tetragonal Mg2HgCdS4 [I-42m, tetragonal], V_Cd[0], cadmium chemical potential at its upper limit by DFT (r2SCAN) => total magnetic moment change ΔM 0.0 μ_B
VSb2O5 [Pnma], neutral O vacancy, site 4c at 0.16 0.25 0.79, O-rich by r2SCAN+U => total magnetic moment change ΔM 2 μ_B